According to HSE, spinel zinc gallate has a volume of 10.4 Å³ per atom. According to SOGGA, the La-Y-Au-Zn compound LaYAuZn (F-43m) has a volume of 23.7 Å³ per atom. According to WC, indium aluminum phosphide (InAlP2) (P-4m2) has a volume of 23.1 Å³ per atom. At the r²SCAN level, the Co-Zn compound Co7Zn (Fm-3m) shows a volume of 11.2 Å³ per atom.